DFT results

HfZrPt2Ga4 in Amm2, at 8 GPa | r2SCAN (remark: without LO-TO splitting) | highest zone-center phonon frequency 271 cm⁻¹
CuAl2-type iron digermanide | SevenNet-0 (machine-learned potential) (remark: without LO-TO splitting) | highest zone-center phonon frequency 174 cm⁻¹
orthorhombic Sn₂Cd₃S₃Se₂ in #44 | MACE-MPA-0 (machine-learned potential) (remark: without LO-TO splitting) | highest zone-center phonon frequency 231 cm⁻¹
tetragonal Sc₃Ag₂In in #123 | BEEF-vdW (remark: without LO-TO splitting) | highest zone-center phonon frequency 196 cm⁻¹
SrPtH4 in Immm | PBEsol (remark: without LO-TO splitting) | highest zone-center phonon frequency 2097 cm⁻¹
orthorhombic Ti₄GaC₂ in #63 | r2SCAN (remark: without LO-TO splitting) | highest zone-center phonon frequency 631 cm⁻¹
hexagonal BaCuAs in #187 | AM05 (remark: without LO-TO splitting) | highest zone-center phonon frequency 201 cm⁻¹
cubic MgPtNiAl in #216 | EAM (force field) (remark: without LO-TO splitting) | highest zone-center phonon frequency 329 cm⁻¹
cubic MnPd₇ in #225 | HSE06 (remark: not the ground state; without LO-TO splitting) | highest zone-center phonon frequency 229 cm⁻¹
trigonal MgYNi₂P₂ in #164 | SevenNet-l3i5 (machine-learned potential) (remark: without LO-TO splitting) | highest zone-center phonon frequency 354 cm⁻¹
orthorhombic ScNiGa₂ in #63 | r2SCAN (remark: without LO-TO splitting) | highest zone-center phonon frequency 261 cm⁻¹
Ru2B3 in P63/mmc | r2SCAN (remark: without LO-TO splitting) | highest zone-center phonon frequency 723 cm⁻¹
rhombohedral Pt₂Au₃ in #166, (0001) in-plane biaxial strain of +1% | PBEsol (remark: without LO-TO splitting) | highest zone-center phonon frequency 170 cm⁻¹
tetragonal SmMnSbO in #129 | r2SCAN (remark: without LO-TO splitting) | highest zone-center phonon frequency 451 cm⁻¹
trigonal RbKGeF₆ in #149 | PET-MAD-S 1.6 (machine-learned potential) (remark: without LO-TO splitting) | highest zone-center phonon frequency 589 cm⁻¹
triclinic C₄H₃Cl₄O₄Rb in #2 | r2SCAN+rVV10 (remark: without LO-TO splitting) | highest zone-center phonon frequency 3134 cm⁻¹
trigonal cesium hexafluorohafnate (Cs₂HfF₆) in #164 | PBE (remark: without LO-TO splitting) | highest zone-center phonon frequency 555 cm⁻¹
RbKHgSb in P-6m2 | SevenNet-l3i5 (machine-learned potential) (remark: without LO-TO splitting) | highest zone-center phonon frequency 109 cm⁻¹
monoclinic MnZrSe₃ in #12 | r2SCAN (remark: without LO-TO splitting) | highest zone-center phonon frequency 229 cm⁻¹
tetragonal Ba₃Tm₂O₅Cl₂ in #139 | r2SCAN (remark: has imaginary modes; without LO-TO splitting) | highest zone-center phonon frequency 707 cm⁻¹
orthorhombic Zn₃BeO₄ in #31 | r2SCAN (remark: without LO-TO splitting) | highest zone-center phonon frequency 721 cm⁻¹
LaZn4Pd in F-43m | HSE06 (remark: without LO-TO splitting) | highest zone-center phonon frequency 230 cm⁻¹
monoclinic rhodium silicide (RhSi) in #14 | r2SCAN (remark: without LO-TO splitting) | highest zone-center phonon frequency 418 cm⁻¹
tetragonal Ca₂OTe in #129 | MACE-MPA-0 (machine-learned potential) (remark: without LO-TO splitting) | highest zone-center phonon frequency 385 cm⁻¹